Computed values

R-3m RbNdS2(0001) on P63/mmc MoSe2(0001) | r2SCAN+rVV10 with HSE06 band edges (remark: 4f levels left out) | valence offset (film less substrate): 0.724 eV | conduction offset (film less substrate): 2.40 eV
film of tetragonal HfO2(101) on rhombohedral InSe(0001) | r2SCAN+rVV10 with HSE06 band edges | valence offset (film less substrate): -2.17 eV | conduction offset (film less substrate): 3.01 eV
Fd-3m La2Sn2O7(100) on Fm-3m CdO(100) | r2SCAN+rVV10 with HSE06 band edges | valence offset (film less substrate): 0.321 eV | conduction offset (film less substrate): 3.88 eV
I-42d CdSnP2(110) on I-42d CuInSe2(110) | r2SCAN+rVV10 (remark: not checked against measurements) | valence offset (film less substrate): -0.39 eV | conduction offset (film less substrate): 0.43 eV
film of cubic BP(110) on monoclinic Bi2O3(11-1) | r2SCAN+rVV10 with HSE06 band edges | valence offset (film less substrate): 1.30 eV
film of orthorhombic PdSe2(001) on hexagonal Sc2O2S(0001) | r2SCAN+rVV10 with HSE06 band edges | valence offset (film less substrate): 0.63 eV
P-4m2 AlInP2(100) [zincblende (110)] on P-4m2 AlInAs2(100) [zincblende (110)] | r2SCAN+rVV10 (remark: not checked against measurements) | valence offset (film less substrate): -0.52 eV | conduction offset (film less substrate): 0.16 eV
film of cubic NaF(100) on orthorhombic AlTaO4(010) | r2SCAN+rVV10 with HSE06 band edges | valence offset (film less substrate): -3.24 eV | conduction offset (film less substrate): 0.61 eV